V₂RuRh [Amm2] was studied in r²SCAN, where its Curie point T_c equals 89 K, its magnetic transition temperature from mean-field theory (MFT) equals 122 K and its asymptotic Curie temperature equals -17 K.
Within r²SCAN, Sr2Ir3PdGe4 [P-4m2] is found to have a strontium 4d density of states at the Fermi energy per eV per strontium atom of 0.49, an iridium 5d density of states at the Fermi energy per eV per iridium atom of 0.73, a palladium 4d density of states at the Fermi energy per eV per palladium atom of 0.43, a germanium 4s density of states at the Fermi energy per eV per germanium atom of 0.054 and a germanium 4p density of states at the Fermi energy per eV per germanium atom of 0.49.
The (4 0 1̄) surface plane of Sb₅Se₅S₂ [C2/m] was studied in r2SCAN+D4 (remark: perhaps lowered by a distortion), where its surface energy σ equals 0.2 J m-2.
Zr₂PdAu [P4/mmm] was studied in PET-MAD-S 1.6 (machine-learned potential), where its stiffness matrix element C11 equals 143.8 GPa, its stiffness matrix element C12 equals 78.38 GPa, its stiffness matrix element C13 equals 123.2 GPa, its stiffness matrix element C33 equals 194.7 GPa and its stiffness matrix element C44 equals 60.32 GPa.